DFT results

Compound  Space group  System  measured  Theory  Remark  Result
cubic perovskite cesium strontium fluoride  -  -  -  RPBE+D3  -  average electron effective mass 0.47 m₀
yttrium monoselenide (YSe)  R3m  -  -  r2SCAN  -  phonon-limited resistivity at room temperature along the most conductive direction (r2SCAN) 50.01 μΩ cm; ratio of the largest to the smallest principal resistivity calculated with r2SCAN 1.98; phonon-limited resistivity at 77 K from the Ziman formula (r2SCAN) 9.86 μΩ cm; phonon-limited (1/ρ)(dρ/dT) at room temperature from r2SCAN 0.36 % per K; r2SCAN Drude scattering time τ at room temperature 24.5 fs; plasma energy ħω_p (r2SCAN) 1.83 eV
β-lithium nitride  P6₃/mmc  +1.5% uniaxial deformation along [1-100]  -  PBEsol  -  bulk modulus K 66 GPa
RuV2WO10  Pmn21  -  -  r²SCAN+rVV10  -  density of states within about 0.4 eV of the Fermi energy 0.223 states/eV per atom
yttrium chloride (YCl₃)  P6₃/m  -  YCl3 (CrCl3 type, C2/m): formation enthalpy -232.7 kcal/mol (298 K)  r²SCAN+D4  -  formation energy from the elements -2.67 eV/atom
NaLiUF8  I-4  -  -  r²SCAN+U  -  volume 13.2 Å3/atom
rock-salt lithium chloride  -  ε_biax = +3.6% in the (001) plane  -  PBEsol  -  softest optical mode frequency at q = 0 (negative if unstable) 125.4 cm^-1
PtCu₃ intermetallic  Pm-3m  -  resistivity 2.7 μΩ cm (298 K, ordered, phonon part only)  PBEsol  doubtful  resistivity ρ at 300 K 3.4 μΩ cm